C12H28O4P2Se4 in P-1 by r2SCAN+rVV10 → zz component of the P electric-field-gradient tensor in its principal axis system -3.55 ×10²¹ V/m², P quadrupolar asymmetry parameter ηQ 0.33
KBe2PuCl8 in R-3 by r2SCAN+rVV10 → ab-plane effective electron mass 21 m_0
Ti8Zn in I4/mmm, (001) face, 7.8 Å thick layer by PBEsol → E_vac − EF 3.84 eV
Rh3Si4 in Pnma, (001) face, outermost layer Si, subsurface Rh (out of RhSi), a half layer of Rh, Si, Si, Si (out of RhSi), Rh and Si by r2SCAN → E_vac − EF 4.57 eV
HoZnIn in P63/mmc by r2SCAN → perceptual lightness L* 71, a* (CIELAB colour) 6, CIE b* -1, CIE 1976 a,b chroma 6
CaPd3Au2 in P6/mmm by r2SCAN → average Bader volume of Ca 14.1 Å^3, average Bader volume of Pd 19.3 Å^3, average Bader volume of Au 20.9 Å^3
DyAsTe in Pnma by HSE06 (remark: 4f levels left out) → computed min. direct gap 0.57 eV, bandgap calculated with spin–orbit coupling (SOC) 0.48 eV, computed direct gap Eg,dir with spin-orbit coupling included 0.52 eV
LiPaNpO6 in P-31c by HSE06 → computed energy gap 3.51 eV
γ′-Cu3Al by r2SCAN → ΔVZP/V_static 0.63 % of volume, volume V at room temperature 12.22 Å^3/atom, ρ(300 K) 7.39 g/cm^3, bulk modulus K0 in the static approximation 151 GPa, 0 K bulk modulus 148 GPa, 300 K bulk modulus 142 GPa
VRu3Rh2Ir2 in Fmmm by r2SCAN → density 14.37 g/cm^3, cohesive energy per atom 6.26 eV/atom, DOS at EF 0.909 per eV per atom
Ba4RhAsI2 in P2/m by r2SCAN+rVV10 → Bader partial charge averaged over Ba sites 1.27 e, Bader partial charge averaged over Rh sites -1.61 e, Bader partial charge averaged over As sites -1.81 e, Bader partial charge averaged over I sites -0.82 e
aluminum antimonate in I41md by r2SCAN → compression modulus 222 GPa
MnRhCoAl in F-43m by HSE06 → magnetization M 1.32 μB per atom
CaLi4As2 in R-3m by LMBJ → directionally averaged hole effective mass (harmonic mean) 0.426 m_0
HfZr5S6 in P-62m by TM → electronic density of states near the Fermi level (within about 0.4 eV) 0.390 states/eV per atom
SrAg2MnBr8 in P2/m by r2SCAN+U+rVV10 → Ag 4d projected DOS at the Fermi level (states/eV per Ag atom) 0.49, Sr 4d projected DOS at the Fermi level (states/eV per Sr atom) 0.017, Mn 3d projected DOS at the Fermi level (states/eV per Mn atom) 0.37, Br 4p projected DOS at the Fermi level (states/eV per Br atom) 0.44